Computed values

Formula; Space group; Theory; Result
EuSO4; Cmcm, No. 63; r²SCAN; "volume of the unit cell 347.3 Å³; number of formula units Z 4"
hexagonal Laves phase TaV2; -; MACE-MPA-0 (machine-learned potential); "volume of the unit cell 182.0 Å³; number of formula units Z 4"
ScTiNO2; I2_12_12_1, No. 24; HSE06; "volume of the unit cell 213.7 Å³; number of formula units Z 4"
tetragonal WSi2; I4/mmm; SevenNet-l3i5 (machine-learned potential); "volume of the unit cell 82.17 Å³; number of formula units Z 2"
Cu2SnTe3; Cc, No. 9; PBEsol; "volume of the unit cell (24 atoms) 670.4 Å³; volume per atom 27.93 Å³"
Al3Bi2SbO6; C2/m, No. 12; PBEsol; volume of the unit cell (24 atoms) 320.4 Å³
Li2CuFeF6; P1; r2SCAN+U; volume of the unit cell (10 atoms) 105.2 Å³
V2OBr2; I4/mmm, No. 139; r2SCAN+rVV10; volume of the unit cell (Z = 2) 196.3 Å³
LuInCl2Br4; C2, No. 5; optB88-vdW; "volume of the unit cell 491.0 Å³; number of formula units Z 2; volume per atom 30.69 Å³"
MnRuAs; P-62m, No. 189; r²SCAN; "volume of the unit cell 132.8 Å³; number of atoms in the cell 9; volume per atom 14.76 Å³"
Ni2NbAsO7; Cm, No. 8; PBE+U; "volume of the unit cell 286.0 Å³; number of formula units Z 2"
YTaO4; P-4m2, No. 115; PBEsol; "volume of the unit cell 67.14 Å³; number of formula units Z 1; volume per atom 11.19 Å³"
LiCuIn2Te4; I-42m, No. 121; HSE06; "volume of the unit cell (Z = 2) 506.6 Å³; volume per atom 31.66 Å³"
β-quartz SiO2; -; MACE-MPA-0 (machine-learned potential); "volume of the unit cell 125.9 Å³; number of atoms in the cell 9"
LiLaSn; P6_3mc, No. 186; r²SCAN; volume of the unit cell (6 atoms) 162.6 Å³
Y2PbTe; I4_1/amd, No. 141; r2SCAN+rVV10; "volume of the unit cell 480.2 Å³; number of formula units Z 4"